DFT results

CrSnS2 (R-3m) | MVS (remark: not the ground state) | net magnetic moment: 3.03 μB/formula unit
Sc4Co4Ga (C2/m) | r²SCAN | net magnetic moment: 0.00 μB/formula unit
FeAs3O7 (C2221) | LDA+U (remark: not the ground state) | net magnetic moment: 3.78 μB per formula unit
BaNbO3 (P23) | r²SCAN (remark: the magnetic order is undecided) | total magnetic moment per formula unit: 0.17 μB
Ca2Sb2O7 (Fd-3m) | r²SCAN+rVV10 | magnetic moment per formula unit: 0.00 μB
La2TeI2 (R-3m) | vdW-DF3-opt2 | magnetic moment per formula unit: 0.00 μB
KLu3F10 (Fm-3m) | r²SCAN0 | net magnetic moment: 0.00 μB per formula unit
Co2O (Pnnm) | HSE06 (remark: another spin order may be lower) | magnetic moment: 4.37 μB/formula unit
TiSi (Cmcm) | r²SCAN | net magnetic moment per formula unit: 0.00 μB
ThFe2GeSi (I4mm) | r²SCAN | net moment: 0.00 μB per formula unit
FeMoPBi (P3m1) | GGA-PBEsol (remark: another spin order may be lower) | total magnetic moment per formula unit: 1.37 μB
Fe2OF3 (C2) | r²SCAN+U | total magnetic moment: 1.00 μB per formula unit
Ba5O(PO4)3 (P6_3/m) | r²SCAN | total spin moment per formula unit: 0.00 μB
K2Li2NbAlAs4 (C222) | r²SCAN | total magnetic moment: 0.00 μB per formula unit
Sc3ZnB5 (P-3m1) | r²SCAN | magnetic moment: 0.00 μB/formula unit
Ti5W4Al2B4C5 (P6_3/mmc) | r²SCAN | total spin moment per formula unit: 0.00 μB
InAl4As5 (C2221) | r²SCAN+rVV10 | total spin moment: 0.00 μB/formula unit
Ho2O2S (P-3m1) | r²SCAN+rVV10 (remark: 4f moments left out) | total spin moment per formula unit: 0.00 μB
Tm2Rh3Al9 (Cmcm) | r²SCAN (remark: 4f moments left out) | magnetic moment per formula unit: 0.00 μB
EuS2 (P2_1/c) | GGA-PBEsol | magnetic moment: 6.17 μB per formula unit
VTiO4 (Cmmm) | BLYP | net magnetic moment: 1.00 μB per formula unit
RbMnC3N3 (Fm-3m) | LDA (remark: another spin order may be lower) | magnetic moment per formula unit: 1.00 μB
FeIrCo4 (Pmmm) | r²SCAN (remark: not the ground state) | magnetic moment: 10.75 μB/formula unit
CuAlTe2 (I-42d) | r²SCAN | net moment: 0.00 μB per formula unit